First-principles data

compound, space group, case, theory, remark, result, observed
Sn4Rh3NiLa2, "P-4m2, no. 115", -, r2SCAN meta-GGA, -, "lightness (L*) 75; color coordinate a* -4; colour coordinate b* 8; CIE 1976 a,b chroma 9", -
AlMgLa14, "P4/mmm, no. 123", -, r2SCAN meta-GGA, -, elastic tensor component C11 56.3 GPa; elastic tensor component C12 8.5 GPa; elastic tensor component C13 19.8 GPa; elastic tensor component C33 38.6 GPa; elastic tensor component C44 21.8 GPa; elastic tensor component C66 11.6 GPa, -
Sn2Ga3FeSc3, "P-62m, no. 189", -, r2SCAN meta-GGA, -, atomic volume 19.2 Å³ per atom, -
Ta2Mg3CaN6, "C2/m, no. 12", -, r2SCAN meta-GGA, -, VB1–VB2 splitting 0.15 eV, -
C18H30Br2N6O8, P-1, -, r2SCAN+rVV10, -, first-neighbor distance r(H–Br) 2.31 Å, -
R-3m ScAlCO(01-12) on P213 RuSi(100), -, -, r2SCAN+rVV10, -, interfacial work of separation 1.65 J/m²; shortest film–substrate distance 1.77 Å; interface dipole -1.16 eV, -
dolomite CaMgC2O6, "R-3, no. 148", for T = 300 K, r2SCAN meta-GGA, -, lattice thermal conductivity κ_L 7.2 W m⁻¹ K⁻¹; phonon thermal conductivity of the isotopically pure crystal 7.2 W m⁻¹ K⁻¹; lattice thermal conductivity at a grain size of 100 nm 5.6 W m⁻¹ K⁻¹; thermal diffusivity α (lattice only) 3.0 mm²/s; isochoric heat capacity per unit volume 2.40 MJ/(m³ K); heat-capacity-weighted anharmonic phonon linewidth as a percentage of frequency 1.8, "thermal conductivity = 5.3 W/(m K) (dolomite, at Earth-surface temperature)"
Cu3PTe2S2, Pc, -, GGA-PBEsol, -, d_avg (Cu site to first-shell neighbours) 2.495 Å, -
TiRaF6, "R-3m, no. 166", -, r2SCAN meta-GGA, -, conduction-band density-of-states effective mass 17 mₑ; electron effective density of states (Nc) at room temperature 1.7e+21 cm⁻³; energy offset of the second conduction band from the first 0.00 eV; hole eff. mass 3.6 mₑ; valence-band density-of-states effective mass 4.2 mₑ; 300 K effective density of valence-band states N_V 2.1e+20 cm⁻³, -
Sn2MgScLa, "I-4m2, no. 119", -, r2SCAN meta-GGA, -, "ħω_p (intraband, unscreened) 2.70 eV; lowest of the three principal unscreened plasma energies 2.25 eV; ħω of the lowest plasmon 12.89 eV; total solar absorptance of an opaque surface 50 %; visible transmittance T_vis at a film thickness of 10 nm 30 %; hyperbolic bandwidth 0.00 eV", -
PtPdF6, "R-3, no. 148", for T = 600 K, r2SCAN meta-GGA, -, phonon frequency below which 50% of the heat is carried 53 cm-1; phonon frequency below which 90% of the heat is carried 97 cm-1, -
Ni8PtCo2, "C2/m, no. 12", "(100) surface plane, 12.3 Å slab", PBEsol+DMFT, -, maximum PM-phase persistent d-shell moment 1.824 μ_B; instantaneous d-shell moment (maximum over sites) 1.956 μ_B, -
CsLaS2, R-3m, +1.6% biaxial strain in the (11-20) plane, HSE06@PBE, -, theoretical bandgap energy 3.32 eV, -
SrZn2O3, Cmc21, -, HSE06 hybrid DFT, -, theoretical lowest direct bandgap 3.30 eV; theoretical energy gap including spin-orbit interaction 3.30 eV, -
RhSrF6, "P-1, no. 2", -, r2SCAN meta-GGA, -, magnetization M 0.12 Bohr magnetons per atom, -
KNbB2O6, Pmn21, -, r2SCAN + spin-orbit coupling, -, magnitude of the valence-band spin splitting 0.00 meV; conduction-electron spin splitting 7 meV; k-linear conduction-band spin-splitting coefficient 0.09 eV Å, -
rhombohedral YOF, R-3m, -, r2SCAN meta-GGA, -, specific heat (300 K) 0.511 kJ/(kg K), -
Ca4Te3Br2, "C2/m, no. 12", -, r2SCAN+rVV10, -, electron effective mass along the b axis 0.28 mₑ; electron effective mass m_e* at 7° from a 0.60 mₑ; electron effective mass at 7° from c* 4.5 mₑ, -
SnBSe3, P1, -, r2SCAN+rVV10, without LO-TO splitting, highest phonon wavenumber at q = 0 (without LO–TO splitting) 645 cm-1, -
In5MgCa2, "I4/mmm, no. 139", -, r2SCAN meta-GGA, -, principal component of the electric field gradient at the calcium site -0.18 ×10²¹ V/m²; calcium electric field gradient (EFG) asymmetry parameter 0.32; Ca quadrupolar coupling constant C_Q (absolute value) 0.176 MHz; Ca NQR frequency ν_NQR (highest line) 0.037 MHz; principal component of the electric field gradient at the magnesium site 0.14 ×10²¹ V/m²; magnesium electric field gradient (EFG) asymmetry parameter 0.00, -
CrFeRbS3, "P2_1/m, no. 11", -, r2SCAN meta-GGA, -, resistivity–mean free path product along the worst axis 583 ×10⁻¹⁶ Ω m²; transport spin polarization P_t -100 %, -
Rh2BaP2, "I4/mmm, no. 139", -, r2SCAN meta-GGA, -, elastic tensor component C11 182 GPa; elastic tensor component C12 70.3 GPa; elastic tensor component C13 59.3 GPa; elastic tensor component C33 125 GPa; elastic tensor component C44 36.1 GPa; elastic tensor component C66 92.1 GPa, -
YbBaS2, "R-3m, no. 166", -, r2SCAN+rVV10, -, formation enthalpy -2.42 eV atom⁻¹, -
A15 Zr3Sn, Pm-3n, -, r2SCAN meta-GGA, -, PDOS(E_F) of zirconium 4d orbitals per eV per atom of Zr 1.11; PDOS(E_F) of tin 5s orbitals per eV per atom of Sn 0.028; PDOS(E_F) of tin 5p orbitals per eV per atom of Sn 0.28, -
Ni4Ir, "I4/m, no. 87", -, PBEsol+DMFT, -, maximum PM-phase persistent d-shell moment 0.174 μ_B; instantaneous d-shell moment (maximum over sites) 1.052 μ_B; quasiparticle mass renormalization 1.554, -
TlGaTe2, I4/mcm, at 300 K, r2SCAN+rVV10, -, median group velocity v_g of the heat carriers in the most thermally resistive direction 0.92 km s⁻¹; median relaxation time of heat-carrying phonons along the lowest-κ direction 15 ps, -
PtLa2CaBa, "P4/mmm, no. 123", -, r2SCAN meta-GGA, -, atomic volume 40.0 Å³ per atom, -
Al2Ca4N, "I4_1/amd, no. 141", -, r2SCAN meta-GGA, -, average interband contribution to Im(ε) in the 800–2500 nm range 12, -
InSbTe3, "R3m, no. 160", -, r2SCAN+rVV10, -, electron DOS mass 0.79 mₑ; density of states effective mass of holes m_dh 1.28 mₑ; minimum energy separation to the next conduction band for states near the CBM 1.75 eV; smallest principal value of the conduction-band effective mass tensor 0.19 mₑ; heaviest principal electron mass 0.22 mₑ; abs(E_c↑ − E_c↓) 0.00 eV, -
Zr3Se4, -, "(001) film, film thickness ~12 Å", DFT-LDA, -, electronic density of states near the Fermi level (within about 0.2 eV) 0.397 states/eV per atom, -
ordered Mg0.5Hg0.5Te, "I-42d, no. 122", temperature: 300, HSE06 hybrid DFT, -, "highest principal lattice thermal conductivity at room temperature from the Peierls–Boltzmann equation with the HSE06 hybrid functional 1.20 W m⁻¹ K⁻¹; average isotopically pure lattice thermal conductivity at room temperature (BTE, HSE06) 1.20 W m⁻¹ K⁻¹; Γ_4ph/Γ_total of heat-carrying modes (300 K, BTE, HSE06) 25.5 %; phonon MFP at 50% of cumulative κ_L at room temperature from the HSE06 Boltzmann transport equation 95.4 nm; HSE06 lattice thermal conductivity in the a direction at room temperature from the phonon BTE 1.19 W m⁻¹ K⁻¹; lattice contribution to the thermal conductivity along b at room temperature (Boltzmann transport, HSE06 hybrid functional) 1.19 W m⁻¹ K⁻¹", -
LaNiSi, I41md, -, r2SCAN meta-GGA, -, square root of the c-axis mean-square displacement (MSD) of La at 298 K 0.093 Å; r.m.s. amplitude of thermal vibration of La transverse to the c-axis at T = 298 K 0.093 Å; square root of the c-axis mean-square displacement (MSD) of Ni at 298 K 0.094 Å; r.m.s. amplitude of thermal vibration of Ni transverse to the c-axis at T = 298 K 0.097 Å; square root of the c-axis mean-square displacement (MSD) of Si at 298 K 0.090 Å; r.m.s. amplitude of thermal vibration of Si transverse to the c-axis at T = 298 K 0.094 Å, -